DFT results

We ran r2SCAN+rVV10 on cubic Pt(100) grown on trigonal Pr2O2S(01-11) (remark: this method failed a lab check: work of separation) and found that its work of separation is 1.74 J/m². We ran r2SCAN+rVV10 on cubic NaI(100) grown on tetragonal AgInTe2(001), coincidence cell 2 and found that its work of separation is 0.166 J/m², its shortest distance across is 3.25 Å and its interface dipole is -0.203 eV. We ran r2SCAN+rVV10 on tetragonal CoPt(101) grown on tetragonal CrO2(101) and found that its work of separation is 2.40 J/m², its shortest distance across is 1.82 Å and its contact potential is -0.73 eV. We ran r2SCAN+rVV10 on Fm-3m La(100) on P21/m HfTe3(001) and found that its work of separation is 1.82 J/m², its shortest distance across is 3.12 Å and its contact potential is -2.14 eV. When tetragonal Sr2ZnN2(001) grown on rhombohedral SmSI(0001) is calculated with r2SCAN+rVV10, the work of separation is 0.40 J/m², the shortest distance across is 3.38 Å and the interface dipole is -1.99 eV. When cubic Ir(100) grown on hexagonal GaN(11-20) is calculated with r2SCAN+rVV10 (remark: this method failed a lab check: work of separation), the work of separation is 3.19 J/m². When tetragonal AlInP2(112) [zincblende (110)] grown on tetragonal CdSnP2(110), coincidence cell 3 is calculated with r2SCAN+rVV10, the work of separation is 1.76 J/m², the shortest distance across is 2.36 Å and the interface dipole is 0.00 eV. We ran r2SCAN+rVV10 on tetragonal PrOI(001) grown on cubic MgO(100) and found that its work of separation is 0.275 J/m², its shortest distance across is 3.33 Å and its interface dipole is -0.0650 eV. When F-43m ZnS(100) on P-31m PbSb2O6(10-12) is calculated with r2SCAN+rVV10, the work of separation is 1.36 J/m², the shortest distance across is 1.91 Å and the interface dipole is -0.318 eV. We ran r2SCAN+rVV10 on cubic Na(110) grown on cubic TaN(100), coincidence cell 2 and found that its work of separation is 0.835 J/m², its shortest distance across is 2.51 Å and its contact potential is -0.165 eV. We ran r2SCAN+rVV10 on hexagonal Nb3Te4(10-10) grown on cubic TiN(100) and found that its work of separation is 1.27 J/m², its shortest distance across is 2.18 Å and its contact potential is 0.833 eV. When P-6m2 WN(10-10) on F-43m BeSe(110) is calculated with r2SCAN+rVV10 (remark: this method failed a lab check: work of separation), the work of separation is 0.328 J/m². When tetragonal SnO2(100) grown on orthorhombic Ca2Sn(100) is calculated with r2SCAN+rVV10, the work of separation is 2.71 J/m², the shortest distance across is 2.10 Å and the interface dipole is 3.76 eV. When orthorhombic InGaN2(010) [wurtzite (10-10)] grown on tetragonal Ba4Sb2O(001) is calculated with r2SCAN+rVV10, the work of separation is 1.63 J/m², the shortest distance across is 2.54 Å and the interface dipole is 1.28 eV. We ran r2SCAN+rVV10 on Pnma PbBr2(001) on Pna21 CdP2(010) and found that its work of separation is 0.466 J/m², its shortest distance across is 2.61 Å and its interface dipole is 0.396 eV. We ran r2SCAN+rVV10 on tetragonal CuAl2(110) grown on orthorhombic RuP2(101) (remark: this method failed a lab check: work of separation) and found that its work of separation is 2.84 J/m².